DFT results

Q: What does DFT-r2SCAN give for rhombohedral Fr<sub>2</sub>LiGa<sub>3</sub>F<sub>12</sub> [R-3m]?
A: The Ga 4s orbital occupancy per atom is 0.4, the DOS-weighted average of E − E<sub>VBM</sub> over occupied Ga 4s states is -5.13 eV, the Ga 4p orbital occupancy per atom is 0.6, the DOS-weighted average of E − E<sub>VBM</sub> over occupied Ga 4p states is -3.15 eV, the F 2p orbital occupancy per atom is 5.7 and the DOS-weighted average of E − E<sub>VBM</sub> over occupied F 2p states is -1.48 eV.